Calculated properties

CuInBr$_{4}$ in P$\bar{4}$2c by r2SCAN+rVV10 => unit cell volume 355.1 Å³, number of atoms in the cell 12
BiNS2Cl6 in Immm by HSE06+D3 => unit cell volume 562.4 Å³, number of formula units Z 2
BaCa$_{2}$O$_{3}$ in Immm by Hartree-Fock+SOC => unit cell volume (12 atoms) 204.8 Å³
CsLiTlBi in R3m by r²SCAN => unit cell volume (hexagonal axes, 12 atoms) 453.3 Å³
Na$_{6}$LiAl$_{3}$Ge$_{2}$O$_{12}$ in P1 by r²SCAN => unit cell volume (24 atoms) 294.5 Å³, volume per atom 12.27 Å³
Ta$_{2}$MnFeIr$_{2}$Al$_{2}$ in P$\bar{4}$m2 by MS0 => unit cell volume (Z = 1) 111.5 Å³
Sn$_{5}$Ge$_{10}$C in P3m1 by SG4 => unit cell volume (Z = 1) 395.7 Å³
Ba$_{3}$LaAu$_{4}$ in P4/mmm by r²SCAN => unit cell volume (Z = 1) 243.3 Å³
HfMnAuRh in F$\bar{4}$3m by PBEsol => unit cell volume 261.5 Å³, number of atoms in the cell 16, volume per atom 16.34 Å³
TiNb$_{5}$NiPt in Pmm2 by HSE06 => unit cell volume (8 atoms) 131.1 Å³
HfW in Fd-3m by OFR2 => unit cell volume 284.9 Å³, number of formula units Z 8
ScCuPb in F$\bar{4}$3m by r²SCAN => unit cell volume (Z = 4) 249.9 Å³